Simulation summary

At the DFT (PBEsol) level, BiSb₃In₄O₁₂ (Pm) shows a cell volume V of 267.9 Å³ and a number of formula units Z of 1.
At the rigid-ion Morse (force field) level, Ba2TiSnO6 (Fm-3m) shows a cell volume V of 536.0 Å³ and a number of formula units Z of 4.
At the MACE-MPA-0 (machine-learned potential) level, SbGaB2N4 (Amm2) (remark: doubtful: it relaxed to a cell whose proportions differ from the given one's by over 8%) shows a cell volume V (Z = 2) of 152.5 Å³.
At the DFT (r2SCAN) level, Ca4AgGa (P4/mmm) shows a cell volume V of 183.2 Å³ and a number of atoms in the cell of 6.
According to PET-OMAD-S (machine-learned potential), Ge₂Si (P-3m1) has a cell volume V of 130.2 Å³ and a number of atoms in the cell of 6.
According to MACE-MPA-0 (machine-learned potential), YLuSc₂InN₅ (C2) has a cell volume V (Z = 4) of 510.2 Å³.
At the DFT (r2SCAN) level, CsCl-type CsBr (Pm-3m) shows a cell volume V of 80.76 Å³ and a number of formula units Z of 1.
At the MACE-MPA-0 (machine-learned potential) level, TaTi3Si2Ge2 (Pmmm) shows a cell volume V (8 atoms) of 126.2 Å³.
At the HSE03 level, In₃Al₂P₄Sb (R3m) shows a cell volume V (hexagonal axes) of 756.6 Å³ and a number of atoms in the cell of 30.
At the DFT (r2SCAN) level, intermetallic MgNi₈Pt₁₉Ag₈ (P-3m1) shows a cell volume V (Z = 1) of 534.2 Å³.
According to DFT (r2SCAN), Cs5AuSn4 (P-1) has a cell volume V of 1003 Å³ and a number of atoms in the cell of 20.
According to PET-OMAD-S (machine-learned potential), intermetallic ZrGaZn₂ (I4/mmm) has a cell volume V (8 atoms) of 132.1 Å³ and a volume per atom of 16.51 Å³.